| compound | space group | method | result |
|---|---|---|---|
| Ca5Sb3F | I4/mcm | r²SCAN+rVV10 | shear modulus 29.7 GPa; Young's modulus 72.7 GPa; Poisson ratio 0.22; density 3.94 g/cm³; hydrostatic bulk modulus 44.0 GPa; universal anisotropy index 0.16 |
| La7Nb3W4O30 | P-1 | r²SCAN with independent particles and HSE06's gap, where absorption reaches 1 per μm | photon energy at which absorption reaches 1 per μm 5.00 eV |